Calculated properties

crystal  space group  method  result
Zr₄GeC₂  #63  DFT-r2SCAN  surface energy of the lowest termination of the easiest face 1.78 J/m²; work function of the lowest termination of the easiest face 3.69 eV
Al₄ZnBaSi₂  #166  DFT-r2SCAN  surface energy of the lowest termination of the easiest face 0.85 J/m²; work function of the lowest termination of the easiest face 1.89 eV
Sn₃La₂  #2  DFT-r2SCAN  surface energy of the lowest termination of the easiest face 0.72 J/m²